First-principles data

compound & symmetry & system & functional & remark & result \\
\hline
Ca2TiSnSi2O10 & P-1 & La on Ca's site & r2SCAN with HSE06 band edges & further charges may be stable & zero phonon line (hole capture at charge 0) 3.79 eV; relaxation energy (hole capture at charge 0) 1.04 eV; mean phonon energy (hole capture at charge 0) 81 meV; lower bound on the Huang Rhys factor (hole capture at charge 0) 12.9; classical barrier to nonradiative capture (hole capture at charge 0) 1.82 eV; emission peak if radiative (hole capture at charge 0) 2.75 eV \\
monoclinic ZrO2 & - & point defect Sc_Zr & r2SCAN with HSE06 band edges & - & zero phonon line (electron capture at charge 0) 4.44 eV; relaxation energy (electron capture at charge 0) 1.03 eV; mean phonon energy (electron capture at charge 0) 53 meV; lower bound on the Huang Rhys factor (electron capture at charge 0) 19.3; classical barrier to nonradiative capture (electron capture at charge 0) 2.82 eV; emission peak if radiative (electron capture at charge 0) 3.41 eV \\
beta-SiC & - & point defect Pd_i & DD-RSH-CAM & further charges may be stable & zero phonon line (electron capture at charge +1) 1.32 eV; relaxation energy (electron capture at charge +1) 0.48 eV; mean phonon energy (electron capture at charge +1) 62 meV; classical barrier to nonradiative capture (electron capture at charge +1) 0.36 eV; emission peak if radiative (electron capture at charge +1) 0.83 eV; emission width at 300 K (electron capture at charge +1) 0.45 eV \\
2H-AgCoO2 & P63/mmc & interstitial H & r2SCAN with HSE06 band edges & - & zero phonon line (hole capture at charge 0) 2.15 eV; relaxation energy (hole capture at charge 0) 0.54 eV; emission peak if radiative (hole capture at charge 0) 1.61 eV; emission width at 300 K (hole capture at charge 0) 0.40 eV \\
cubic Mg4 N12 P6 S1 & I-43m, cubic & point defect Si_N & r2SCAN with HSE06 band edges & - & zero phonon line (hole capture at charge -1) 4.07 eV; relaxation energy (hole capture at charge -1) 0.98 eV; mean phonon energy (hole capture at charge -1) 65 meV; classical barrier to nonradiative capture (hole capture at charge -1) 2.42 eV; emission peak if radiative (hole capture at charge -1) 3.08 eV; emission width at 300 K (hole capture at charge -1) 0.65 eV \\
2H-WTe2 & - & point defect V_Te & r2SCAN+rVV10 with HSE06 band edges & - & zero phonon line (hole capture at charge -1) 1.05 eV; relaxation energy (hole capture at charge -1) 0.17 eV; mean phonon energy (hole capture at charge -1) 13 meV; lower bound on the Huang Rhys factor (hole capture at charge -1) 13.7; classical barrier to nonradiative capture (hole capture at charge -1) 1.09 eV; emission peak if radiative (hole capture at charge -1) 0.87 eV \\
monoclinic Ba2 F2 O9 Ti4 & C2/m, monoclinic & point defect Al_Ti, 4i position, fractional coordinates 0.17, 0, 0.23 & r2SCAN with HSE06 band edges & further charges may be stable & zero phonon line (electron capture at charge 0) 2.98 eV; relaxation energy (electron capture at charge 0) 1.28 eV; mean phonon energy (electron capture at charge 0) 57 meV; lower bound on the Huang Rhys factor (electron capture at charge 0) 22.6; emission peak if radiative (electron capture at charge 0) 1.70 eV \\
monoclinic F8 Nb2 O1 & P2/c, monoclinic & point defect H_i & r2SCAN+rVV10 with HSE06 band edges & - & zero phonon line (hole capture at charge 0) 4.20 eV; relaxation energy (hole capture at charge 0) 1.14 eV; mean phonon energy (hole capture at charge 0) 79 meV; classical barrier to nonradiative capture (hole capture at charge 0) 2.04 eV; emission peak if radiative (hole capture at charge 0) 3.06 eV; emission width at 300 K (hole capture at charge 0) 0.74 eV \\